Computed values

| formula | space group | functional | result |
|---|---|---|---|
| F$_{6}$LiMnNi | C2/c, monoclinic | PBE+U | cell volume (Z = 4) 394.6 Å³ |
| Be4B | P-3m1 | r2SCAN | cell volume 38.15 Å³; number of atoms in the cell 5; volume per atom 7.630 Å³ |
| AlCTiW | P$\bar{3}$m1, trigonal | LDA | cell volume 104.2 Å³; number of atoms in the cell 8; volume per atom 13.02 Å³ |
| C$_{2}$Cd$_{2}$Co$_{3}$Ni$_{3}$ | P$\bar{4}$m2, tetragonal | RPBE | cell volume 116.4 Å³; number of formula units Z 1 |
| Rb2SrSn2Te4 | C2/m | r2SCAN+rVV10 | cell volume (Z = 2) 680.8 Å³; volume per atom 37.82 Å³ |
| Al$_{4}$N$_{3}$P | Cm, monoclinic | r2SCAN | cell volume 201.0 Å³; number of atoms in the cell 16 |
| GaVO4 | P-421m | SevenNet-0 (machine-learned potential) | cell volume 126.3 Å³; number of formula units Z 2 |
| HfO$_{6}$SnZn$_{2}$ | P2$_{1}$/c, monoclinic | PBEsol | cell volume (Z = 2) 222.1 Å³ |
| GeSb$_{2}$Se$_{2}$Te$_{2}$ | R$\bar{3}$m, rhombohedral | SevenNet-l3i5 (machine-learned potential) | cell volume (hexagonal axes) 589.9 Å³; number of formula units Z 3 |
| CoF$_{6}$LiPt | Cc, monoclinic | PBE+U | cell volume 428.4 Å³; number of atoms in the cell 36 |
| Pd7Cd4As6 | Im-3m | r2SCAN | cell volume (Z = 2) 593.6 Å³ |
| Si$_{3}$Sr$_{2}$ | Cmcm, orthorhombic | r2SCAN | cell volume 492.0 Å³; number of atoms in the cell 20 |
| Na3Bi4Sb | P4/mmm | r2SCAN+rVV10 | cell volume 232.2 Å³; number of atoms in the cell 8; volume per atom 29.03 Å³ |
| TiW3 | Cmcm | PET-OMat-S (machine-learned potential) | cell volume 256.7 Å³; number of formula units Z 4; volume per atom 16.04 Å³ |
| rock-salt LaN | - | LDA | cell volume (Z = 4) 143.9 Å³; volume per atom 17.99 Å³ |
| Ge4SPoTe2 | Fmm2 | PET-MAD-S 1.6 (machine-learned potential) | cell volume 872.6 Å³; number of formula units Z 4 |
| LaLuAl2O6 | P4/mmm | PBE | cell volume (10 atoms) 105.0 Å³ |
| AlCuNi | Imm2, orthorhombic | PBEsol | cell volume 70.35 Å³; number of formula units Z 2 |
| BFeTi | P$\bar{6}$2m, hexagonal | PBE | cell volume (9 atoms) 91.98 Å³ |
| Al$_{5}$GaIn$_{6}$S$_{6}$Se$_{6}$ | P31m, trigonal | PBE+D3(BJ) | cell volume 602.8 Å³; number of atoms in the cell 24 |
| MgCd2O3 | Cc | r2SCAN | cell volume 350.6 Å³; number of atoms in the cell 24 |
| CaF$_{3}$Tl | R3m, rhombohedral | HSE06 | cell volume (hexagonal axes) 273.6 Å³; number of formula units Z 3 |
| CoZn | Pnma, orthorhombic | PBEsol | cell volume (Z = 4) 92.56 Å³; volume per atom 11.57 Å³ |
| K3Ag3P2 | Pmmm | SevenNet-0 (machine-learned potential) | cell volume (8 atoms) 289.3 Å³ |